formula & space group & case & method & remark & result & lab value \\
\hline
anti-bixbyite trimagnesium diarsenide & - & interstitial lithium, in the growth that favours it most & r2SCAN with HSE06 band edges & - & formation energy (E_F = E_g/2) -0.45 eV & - \\
CaSb2S4 & R-3m & - & SevenNet-l3i5+D3(BJ) (machine-learned potential) & without LO-TO splitting & highest-frequency Γ mode without LO–TO splitting 293 1/cm & - \\
FePt & P4/nmm & - & MS-PBEl & doubtful: it relaxed to a cell whose proportions differ from the given one's by over 8% & near-Fermi-level density of states (DOS, window half-width ≈ 0.2 eV) 0.714 states/eV per atom; average electron speed at the Fermi level 3.879 10⁵ m/s; degree of spin polarisation around E_F -57.26 %; largest local spin magnetic moment μ_spin 2.978 μB & FePt (CuAuI type, P4/mmm): ordered moment = 2.8 μB (for Fe, 300 K, atomically ordered) \\
Hf0.625Nb0.375O2 & P21/c & random alloy & DFT-HSE06 & - & computed band-gap energy 1.4 eV & - \\
La3NpO6Cl3 & P63/m & - & DFT-r2SCAN & - & m_h (∥ ab) 14 m0; hole eff. mass (c direction) 5.3 m0 & - \\
tetragonal BeAgCl₄ & I-4 & - & r2SCAN+rVV10 & - & in-plane electron effective mass m*_ab 4.6 m0; electron effective mass along the c axis 6.2 m0 & - \\
orthorhombic AlGaB₂Sb₄ & Pmm2 & +2% biaxial strain in the (001) plane & PET-OMat-S (machine-learned potential) & - & lowest optical-branch frequency at the BZ center (negative for an imaginary mode) 64.76 1/cm & - \\
orthorhombic RuMnSi & Pnma & - & DFT-r2SCAN & - & DOS(E_F) 0.41 per eV per atom & - \\